DFT results

Crystal; Space group; Method; Result
LiV(OH)6; R3; r2SCAN+U+rVV10; total magnetic moment 0.00 μB per formula unit
FeHfZrS5; P4/nmm; r2SCAN+rVV10; net magnetic moment per f.u. 0.31 Bohr magnetons
GdY4Zn5; P4/mmm; PBE+U; net magnetisation 0.00 μB per formula unit
Sr8AgN4; R-3m; r2SCAN+rVV10; total spin moment 0.00 μB/formula unit